Calculated properties

Compound  Symmetry  Theory  Electron-phonon resistivity at 300 K [μΩ·cm]  experimental value
MgCu2  Fd-3m  GGA-PBEsol  5  resistivity = 5.24 μΩ cm (298 K)
inverse perovskite InLa3N  -  GGA-PBEsol  33  -